Calculated properties

Compound & Space group & Theory & Result \\
\hline
Hf$_{2}$CSi & P6$_{3}$/mmc, #194 & PET-OMat-S (machine-learned potential) & unit cell volume 124.9 Å³; number of atoms in the cell 8 \\
GeSi2C2Sn & Cm & PBEsol & cell volume 180.5 Å³; number of formula units Z 2 \\
Y$_{3}$ScO$_{6}$ & R3, #146 & SevenNet-l3i5 (machine-learned potential) & unit-cell volume (hexagonal axes, 30 atoms) 423.1 Å³ \\
NiZnSi$_{6}$N$_{6}$ & Fm$\bar{3}$m, #225 & HSE06 & volume of the unit cell 1620 Å³; number of formula units Z 4; volume per atom 28.93 Å³ \\
In$_{3}$GaN$_{4}$ & Pm, #6 & GFN1-xTB (tight binding) & volume of the conventional unit cell 128.9 Å³; number of formula units Z 1; volume per atom 16.11 Å³ \\
Hf$_{2}$NbC$_{3}$ & P$\bar{3}$m1, #164 & MS-B86bl & unit cell volume (6 atoms) 71.82 Å³ \\
GeSi$_{2}$ & Cm, #8 & GFN1-xTB (tight binding) & unit cell volume 546.0 Å³; number of atoms in the cell 24 \\
HfMo$_{2}$VC$_{4}$ & P4/mmm, #123 & TM & conventional cell volume (Z = 1) 83.42 Å³ \\